Simulation summary

With DFT-r2SCAN, we obtain for Pd$_{4}$Rh (space group R$\bar{3}$m, No. 166) a cell volume V (hexagonal axes, 15 atoms) of 221.7 Å³.
Calculations on Cu$_{2}$Pt (space group I4/mmm, No. 139) with DFT-r2SCAN yield a volume of the unit cell of 76.50 Å³ and a number of atoms in the cell of 6.
Calculations on Cd$_{3}$MgSe$_{2}$S$_{2}$ (space group Cmm2, No. 35) with WC yield a cell volume of 418.4 Å³, a number of formula units Z of 2 and a volume per atom of 26.15 Å³.
Calculations on InPd (space group P3m1, No. 156) with DFT-PBE yield a volume of the unit cell (4 atoms) of 79.94 Å³ and a volume per atom of 19.98 Å³.
Calculations on NiAs-type platinum monobismuthide with CHGNet 0.3.0 (machine-learned potential) yield a volume of the conventional unit cell (Z = 2) of 94.32 Å³.
With PBE+D3(BJ), we obtain for TaW2MoS8 (space group Pmm2) a cell volume (12 atoms) of 211.7 Å³ and a volume per atom of 17.64 Å³.
Calculations on AlGaZn$_{2}$Y (space group Imm2, No. 44) with DFT-PBEsol yield a volume of the conventional unit cell of 176.4 Å³, a number of atoms in the cell of 10 and a volume per atom of 17.64 Å³.
Calculations on Ga$_{4}$PN$_{3}$ (space group P$\bar{4}$3m, No. 215) with PET-MAD-S 1.6 (machine-learned potential) yield a unit cell volume of 107.0 Å³ and a number of formula units Z of 1.
With MACE-MPA-0 (machine-learned potential), we obtain for Zn$_{2}$IrSr (space group Cm, No. 8) a conventional cell volume (Z = 2) of 183.5 Å³ and a volume per atom of 22.94 Å³.
Calculations on Mg$_{23}$Y$_{6}$C (space group Fm$\bar{3}$m, No. 225) with DFT-r2SCAN yield a conventional cell volume (Z = 4) of 2860 Å³ and a volume per atom of 23.83 Å³.
With AM05, we obtain for Ba$_{2}$SrNBi (space group P4/mmm, No. 123) a cell volume (Z = 1) of 157.7 Å³.
Calculations on NaSmGeS4 (space group P21) with DFT-r2SCAN yield a cell volume V of 349.3 Å³ and a number of formula units Z of 2.
With DFT-HSE06, we obtain for Mg$_{2}$GeSe$_{4}$ (space group Fd$\bar{3}$m, No. 227) a cell volume V of 1278 Å³ and a number of atoms in the cell of 56.
Calculations on Ni$_{12}$WRe$_{2}$ (space group I4/m, No. 87) with MACE-MPA-0 (machine-learned potential) yield a volume of the conventional unit cell (Z = 2) of 351.5 Å³.
With vdW-DF-cx, we obtain for As$_{2}$Te$_{2}$Se (space group Immm, No. 71) a unit cell volume of 258.6 Å³, a number of formula units Z of 2 and a volume per atom of 25.86 Å³.
With DFT-PBEsol, we obtain for Sc$_{2}$FeSiGe (space group Imm2, No. 44) a cell volume V (10 atoms) of 160.6 Å³.
With Stillinger-Weber (force field), we obtain for Cd4SeTe3 (space group P3m1) a cell volume (8 atoms) of 258.7 Å³ and a volume per atom of 32.33 Å³.
Calculations on In2Ga2As3Sb (space group P3m1) with DFT (LDA) yield a cell volume of 210.7 Å³ and a number of atoms in the cell of 8.
With DFT-r2SCAN, we obtain for AuCaSrP (space group F$\bar{4}$3m, No. 216) a unit cell volume of 393.6 Å³ and a number of atoms in the cell of 16.
Calculations on Ni$_{3}$V$_{2}$Ta$_{4}$Si$_{3}$ (space group Pm, No. 6) with DFT-r2SCAN yield a unit cell volume of 162.7 Å³ and a number of atoms in the cell of 12.
With r2SCAN+rVV10, we obtain for TiP-type molybdenum monocarbide a volume of the unit cell of 83.20 Å³ and a number of atoms in the cell of 8.
Calculations on Tc5Al4Ge6 (space group I4) with DFT-r2SCAN yield a cell volume V of 426.0 Å³ and a number of formula units Z of 2.
Calculations on C$_{16}$H$_{12}$S$_{2}$ (space group P2$_{1}$, No. 4) with SevenNet-l3i5+D3(BJ) (machine-learned potential) yield a conventional cell volume of 626.4 Å³ and a number of atoms in the cell of 60.
Calculations on MoZnCaO$_{5}$ (space group C2/m, No. 12) with DFT-r2SCAN yield a unit cell volume (Z = 4) of 538.6 Å³.
Calculations on BiWO$_{4}$ (space group I4$_{1}$/a, No. 88) with DFT-PBEsol yield a unit cell volume of 325.0 Å³ and a number of formula units Z of 4.
With DFT (LDA), we obtain for Ga$_{3}$CuAs$_{2}$Se$_{2}$ (space group P$\bar{4}$m2, No. 115) a unit-cell volume (Z = 1) of 173.5 Å³ and a volume per atom of 21.69 Å³.
With DFT-r2SCAN, we obtain for Co$_{7}$Sc$_{4}$Ge (space group P$\bar{3}$m1, No. 164) a cell volume (Z = 1) of 169.2 Å³.
With GFN1-xTB (tight binding), we obtain for zinc-blende gallium mononitride (space group F$\bar{4}$3m, No. 216) a volume of the unit cell of 103.3 Å³, a number of atoms in the cell of 8 and a volume per atom of 12.92 Å³.
Calculations on ZnHf (space group Pm$\bar{3}$m, No. 221) with DFT-PBEsol yield a unit-cell volume of 34.59 Å³ and a number of atoms in the cell of 2.
With r2SCAN+rVV10, we obtain for La$_{2}$SiN$_{2}$S$_{2}$ (space group P$\bar{1}$, No. 2) a conventional cell volume (Z = 4) of 584.9 Å³ and a volume per atom of 20.89 Å³.
Calculations on Fe3Pt4Ni (space group I4/mmm) with MACE-MPA-0 (machine-learned potential) yield a unit-cell volume (16 atoms) of 223.3 Å³ and a volume per atom of 13.96 Å³.
With r2SCAN+rVV10, we obtain for Au3NbTe4 (space group P-43m) a unit-cell volume of 239.4 Å³ and a number of atoms in the cell of 8.